Simulation summary

Calculations on YMgIn2 [P4/mmm] with r²SCAN yield a stiffness matrix element C<sub>11</sub> of 108 GPa, a stiffness matrix element C<sub>12</sub> of 25.3 GPa, a stiffness matrix element C<sub>13</sub> of 37.8 GPa, a stiffness matrix element C<sub>33</sub> of 118 GPa, a stiffness matrix element C<sub>44</sub> of 48.3 GPa and a stiffness matrix element C<sub>66</sub> of 50.2 GPa.

Calculations on SrMg<sub>2</sub>Zn<sub>2</sub>Ga<sub>2</sub> [R-3m] with r²SCAN yield a stiffness matrix element C<sub>11</sub> of 132 GPa, a stiffness matrix element C<sub>12</sub> of 28.7 GPa, a stiffness matrix element C<sub>13</sub> of 17.2 GPa, a stiffness matrix element C<sub>33</sub> of 86.3 GPa, a stiffness matrix element C<sub>44</sub> of 34.9 GPa and a stiffness matrix element C<sub>14</sub> of 6.2 GPa.

Calculations on Sc3O2Se2 [C2/m] with r²SCAN yield a stiffness matrix element C<sub>44</sub> of 55.7 GPa, a stiffness matrix element C<sub>55</sub> of 30.6 GPa, a stiffness matrix element C<sub>66</sub> of 75.8 GPa, a stiffness matrix element C<sub>15</sub> of -5.3 GPa, a stiffness matrix element C<sub>25</sub> of 2.3 GPa and a stiffness matrix element C<sub>35</sub> of 13.2 GPa.

With r²SCAN, we obtain for γ-lithium beryllium silicate a stiffness matrix element C<sub>44</sub> of 94.0 GPa, a stiffness matrix element C<sub>55</sub> of 86.8 GPa and a stiffness matrix element C<sub>66</sub> of 48.6 GPa.

Calculations on Cu<sub>2</sub>InGaSe<sub>4</sub> [I-4] with r²SCAN yield a stiffness matrix element C<sub>16</sub> of 0.6 GPa.

Calculations on B6Na2O11Zn [C2/c, no. 15] with r²SCAN yield a stiffness matrix element C<sub>46</sub> of -4.5 GPa.

With r²SCAN, we obtain for CrMn2GaN [P4/mmm] a stiffness matrix element C<sub>11</sub> of 237 GPa, a stiffness matrix element C<sub>12</sub> of 76.4 GPa, a stiffness matrix element C<sub>13</sub> of 51.1 GPa, a stiffness matrix element C<sub>33</sub> of 265 GPa, a stiffness matrix element C<sub>44</sub> of 60.1 GPa and a stiffness matrix element C<sub>66</sub> of 66.2 GPa.

Calculations on C<sub>8</sub>H<sub>6</sub>Br<sub>4</sub> [P-1] with r2SCAN+rVV10 yield a stiffness matrix element C<sub>44</sub> of 6.1 GPa, a stiffness matrix element C<sub>55</sub> of 5.9 GPa, a stiffness matrix element C<sub>66</sub> of 2.7 GPa, a stiffness matrix element C<sub>14</sub> of 0.1 GPa, a stiffness matrix element C<sub>15</sub> of -1.2 GPa and a stiffness matrix element C<sub>16</sub> of 0.0 GPa.

Calculations on perovskite bismuth indate [Pna2<sub>1</sub>] with r²SCAN yield a stiffness matrix element C<sub>11</sub> of 200 GPa, a stiffness matrix element C<sub>12</sub> of 98.1 GPa, a stiffness matrix element C<sub>13</sub> of 91.0 GPa, a stiffness matrix element C<sub>22</sub> of 187 GPa, a stiffness matrix element C<sub>23</sub> of 65.9 GPa and a stiffness matrix element C<sub>33</sub> of 112 GPa.

Calculations on Sn<sub>2</sub>IF<sub>3</sub> [Cmcm] with r²SCAN yield a stiffness matrix element C<sub>11</sub> of 68.9 GPa, a stiffness matrix element C<sub>12</sub> of 11.0 GPa, a stiffness matrix element C<sub>13</sub> of 11.4 GPa, a stiffness matrix element C<sub>22</sub> of 18.8 GPa, a stiffness matrix element C<sub>23</sub> of 14.0 GPa and a stiffness matrix element C<sub>33</sub> of 32.9 GPa.

With r²SCAN, we obtain for LaAu<sub>3</sub>Zn<sub>4</sub> [P4/mmm] (remark: elastically unstable) a stiffness matrix element C<sub>11</sub> of 91.6 GPa, a stiffness matrix element C<sub>12</sub> of 96.4 GPa, a stiffness matrix element C<sub>13</sub> of 89.7 GPa, a stiffness matrix element C<sub>33</sub> of 115 GPa, a stiffness matrix element C<sub>44</sub> of 17.4 GPa and a stiffness matrix element C<sub>66</sub> of 5.4 GPa.

With r2SCAN+rVV10, we obtain for Cu2CrSe4 [I-42m] a stiffness matrix element C<sub>11</sub> of 93.8 GPa, a stiffness matrix element C<sub>12</sub> of 19.2 GPa, a stiffness matrix element C<sub>13</sub> of 14.7 GPa, a stiffness matrix element C<sub>33</sub> of 34.3 GPa, a stiffness matrix element C<sub>44</sub> of 12.8 GPa and a stiffness matrix element C<sub>66</sub> of 21.8 GPa.

Calculations on Y2Pt4SnGe3 [P-4m2] with r²SCAN yield a stiffness matrix element C<sub>11</sub> of 151 GPa, a stiffness matrix element C<sub>12</sub> of 91.4 GPa, a stiffness matrix element C<sub>13</sub> of 142 GPa, a stiffness matrix element C<sub>33</sub> of 190 GPa, a stiffness matrix element C<sub>44</sub> of 40.9 GPa and a stiffness matrix element C<sub>66</sub> of 3.0 GPa.

Calculations on Sm<sub>2</sub>ThS<sub>5</sub> [Pnma] with r²SCAN yield a stiffness matrix element C<sub>11</sub> of 112 GPa, a stiffness matrix element C<sub>12</sub> of 52.6 GPa, a stiffness matrix element C<sub>13</sub> of 52.8 GPa, a stiffness matrix element C<sub>22</sub> of 152 GPa, a stiffness matrix element C<sub>23</sub> of 48.0 GPa and a stiffness matrix element C<sub>33</sub> of 128 GPa.

With r2SCAN+U, we obtain for SmFeGe<sub>2</sub>O<sub>7</sub> [P2<sub>1</sub>/c] a stiffness matrix element C<sub>44</sub> of 61.1 GPa, a stiffness matrix element C<sub>55</sub> of 55.7 GPa, a stiffness matrix element C<sub>66</sub> of 54.6 GPa, a stiffness matrix element C<sub>15</sub> of 11.5 GPa, a stiffness matrix element C<sub>25</sub> of -1.0 GPa and a stiffness matrix element C<sub>35</sub> of -33.2 GPa.

Calculations on WMoRhPt [Pmmm] with r²SCAN yield a stiffness matrix element C<sub>44</sub> of 196 GPa, a stiffness matrix element C<sub>55</sub> of 198 GPa and a stiffness matrix element C<sub>66</sub> of 287 GPa.